## Mg₃O₆W(11-20) surface (space group R-3), top layer half a plane of Mg, then O, from the bulk band edges
HSE06 hybrid DFT results
surface IP: 6.46 eV

## Sc4RuCu2 (space group R-3m)
r2SCAN meta-GGA results
imaginary part of the interband dielectric function at 3 eV: 11
imaginary part of the interband dielectric function at 5 eV: 7.5

## BaCrCuS₃ (space group P2₁/m)
r2SCAN meta-GGA results
compression modulus: 63 GPa

## ordered RaBr₀.₅Cl₁.₅ (space group P-4m2)
r2SCAN+rVV10 results
hole eff. mass (ab plane): 1.4 m_0
m_h* (∥ c): 21 m_0

## Pb₂Sb₂Te₅ (space group P-3m1)
r2SCAN+rVV10 results
theoretical energy gap: 0.54 eV

## AlCoPt₂ (space group I4/mmm)
r2SCAN meta-GGA results
color coordinate L*: 80
a* coordinate in CIELAB color space: -1
b* (CIELAB color): 2
CIELAB chroma C*: 2

## Co₄FeSn (space group C2/m)
MACE-MPA-0 (machine-learned potential) results
atomic volume: 12.6 Å^3/atom

## Ga₂LaPt₃ (space group P6/mmm)
r2SCAN meta-GGA results
per-atom electron population of the occupied La(5d) states: 2.0
La 5d-band center vs. E_F (occupied states): -3.27 eV
per-atom electron population of the occupied La(4f) states: 0.2
La 4f-band center vs. E_F (occupied states): -2.42 eV
per-atom electron population of the occupied Pt(5d) states: 8.9
Pt 5d-band center vs. E_F (occupied states): -3.94 eV

## MnCrSe4 (space group P2/m)
r2SCAN+rVV10 results
d(log moment)/d(log volume): 0.47
inverse volume compressibility: 40.6 GPa

## chalcopyrite AgGaS2 (space group I-42d)
HSE06 hybrid DFT results
electronic contribution to the dielectric constant: 5.73
refractive index n: 2.39
birefringence Δn: 0.054
normal-incidence reflectance below the band gap: 0.169
electronic polarisability: 12.6 Å³ per formula unit
experiment: electronic permittivity 5.7 (chalcopyrite), refractive index 2.32 (chalcopyrite), size of the birefringence 0.053 (single crystal, negative (ne < no))

## Co₄Ga₈Y (space group I4/mmm)
r2SCAN meta-GGA results
electric field gradient (EFG) V_zz at yttrium nuclei: 3.41 ×10²¹ V/m²
electric field gradient asymmetry η at the yttrium nucleus: 0.11
electric field gradient (EFG) V_zz at cobalt nuclei: -5.46 ×10²¹ V/m²
electric field gradient asymmetry η at the cobalt nucleus: 0.74
absolute value of eQV_zz/h at the cobalt nucleus: 55.4 MHz
highest nuclear quadrupole resonance frequency of cobalt: 11.2 MHz

## RbPbMn2Cl8 (space group P-3)
r2SCAN+U+rVV10 results
size of the spin moment per manganese atom with spin-orbit interaction included: 4.18 μ_B
total spin moment (SOC included): 9.00 μB per formula unit